When V$_{2}$Sn [Cmcm, No. 63] (on the lattice of V2Al) is calculated with HSE06 hybrid DFT, the calculated energy band gap is 0.00 eV. When Co2Al [P-3m1] is calculated with r2SCAN meta-GGA, the bulk elastic modulus is 177 GPa. When K3LiMg2Cl8 [P-3m1] is calculated with r²SCAN+rVV10, the zz component of the Li electric-field-gradient tensor in its principal axis system is -0.019 ×10²¹ V/m², the EFG asymmetry parameter η at the Li site is 0.00, the magnitude of the Li quadrupole coupling constant is 0.019 MHz, the highest NQR transition frequency for Li is 0.009 MHz, the zz component of the Mg electric-field-gradient tensor in its principal axis system is -1.27 ×10²¹ V/m² and the EFG asymmetry parameter η at the Mg site is 0.00. When TlCrGeS$_{3}$ [P2$_{1}$/m, No. 11] is calculated with r2SCAN meta-GGA, the zz component of the Ge electric-field-gradient tensor in its principal axis system is -9.80 ×10²¹ V/m², the EFG asymmetry parameter η at the Ge site is 0.09, the magnitude of the Ge quadrupole coupling constant is 46.5 MHz and the highest NQR transition frequency for Ge is 7.74 MHz. We ran r²SCAN+rVV10 on NaNdGa$_{4}$Se$_{8}$ [Fddd, No. 70] and found that its average electron effective mass is 0.61 m₀. When rock salt silver bromide is calculated with AM05, the C$_{33}$ is 66.0 GPa, the C$_{44}$ is 7.3 GPa and the C$_{66}$ is 7.3 GPa. Measurements on it find a C44 of 7.2 GPa (single crystal, 293 K, ultrasonic). We ran r2SCAN meta-GGA on Sr3Sn2Si2 [Immm] and found that its interband contribution to ε$_{2}$ at 0.5 eV is 27, its interband contribution to ε$_{2}$ at 0.75 eV is 25, its interband contribution to ε$_{2}$ at 1 eV is 15, its interband contribution to ε$_{2}$ at 1.25 eV is 9.4, its interband contribution to ε$_{2}$ at 1.5 eV is 5.1 and its interband contribution to ε$_{2}$ at 2 eV is 6.2. We ran r²SCAN+rVV10 on Ba$_{3}$In$_{2}$P$_{4}$ [Pnnm, No. 58] (at 600 K) and found that its κ$_{L}$ along a is 1.1 W/(m·K), its b-direction phonon thermal conductivity k$_{ph}$ is 1.2 W/(m·K) and its κ$_{L}$ along c is 2.2 W/(m·K). When C$_{30}$H$_{12}$F$_{6}$N$_{2}$O$_{2}$S$_{4}$ [P$\bar{1}$, No. 2] is calculated with r²SCAN+rVV10, the E above hull is 289 meV per atom, the E$_{coh}$ is 5.46 eV atom⁻¹ and the density ρ is 1.81 g/cm^3. When ordered NiIn$_{0.2}$Al$_{0.8}$ [P4/mmm, No. 123] is calculated with linear response in r²SCAN, the electron-phonon interaction constant λ is 0.29. When ZnMnS$_{2}$ [P3m1, No. 156] is calculated with r2SCAN meta-GGA, the Curie–Weiss temperature is -688 K. When Mn$_{2}$GeSe$_{4}$ [Cmmm, No. 65] is calculated with MACE-MPA-0 (machine-learned potential) (remark: not the ground state), the heat of formation is -0.36 eV atom⁻¹.